When RbPuO3(SeO3) (space group P1, #1) is calculated with r2SCAN+U, the electrons per atom (filled shells, Rb 4p) is 6.0, the band centre from the valence band top (filled shells, Rb 4p) is -8.45 eV, the electrons per atom (filled shells, Pu 6d) is 1.6, the band centre from the valence band top (filled shells, Pu 6d) is -3.51 eV, the electrons per atom (filled shells, Pu 5f) is 4.8 and the band centre from the valence band top (filled shells, Pu 5f) is -1.87 eV.
We ran r2SCAN on Sc3AgC (space group Pm-3m, #221) and found that its electrons per atom (filled shells, Sc 3d) is 1.8, its band centre from the Fermi level (filled shells, Sc 3d) is -1.75 eV, its electrons per atom (filled shells, Ag 4d) is 9.7, its band centre from the Fermi level (filled shells, Ag 4d) is -4.73 eV, its electrons per atom (filled shells, C 2p) is 3.6 and its band centre from the Fermi level (filled shells, C 2p) is -2.44 eV.
When (C6H8N2)(C6Br2F4) (space group P-1, #2) is calculated with r2SCAN+rVV10, the electrons per atom (filled shells, C 2p) is 2.6, the band centre from the valence band top (filled shells, C 2p) is -5.16 eV, the electrons per atom (filled shells, H 1s) is 0.7, the band centre from the valence band top (filled shells, H 1s) is -5.24 eV, the electrons per atom (filled shells, N 2p) is 3.6 and the band centre from the valence band top (filled shells, N 2p) is -3.69 eV.
When MnCoRhGe (space group F-43m, #216) is calculated with r2SCAN, the electrons per atom (filled shells, Mn 3d) is 5.7, the band centre from the Fermi level (filled shells, Mn 3d) is -2.60 eV, the electrons per atom (filled shells, Co 3d) is 7.9, the band centre from the Fermi level (filled shells, Co 3d) is -2.03 eV, the electrons per atom (filled shells, Rh 4d) is 8.4 and the band centre from the Fermi level (filled shells, Rh 4d) is -3.23 eV.